First-principles data

Bi4PtPd15 [P4/mmm, tetragonal] by DFT-r2SCAN -> formation energy -0.19 eV per atom
SnMg2S4 [P-3m1, trigonal] by DFT-PBEsol -> hole mass (harmonic mean over directions) 0.616 m_e, shear modulus (Hill average) 23.94 GPa, Young's modulus (Hill average) 62.36 GPa, elastic constant C11 77.25 GPa, elastic constant C12 37.27 GPa